Calculated properties

MoSi2-type FeAl2 in I4/mmm; r²SCAN; lowest energy change on exchanging the positions of two dissimilar atoms: 1.98 eV
Fe2CoPdPt4 in P4mm; r²SCAN; lowest energy change on exchanging the positions of two dissimilar atoms: -0.49 eV